Crystal	Symmetry	Theory	Unit cell volume (6 atoms) [Å³]
CsCdP	P4/nmm	DFT-HSE06	182.3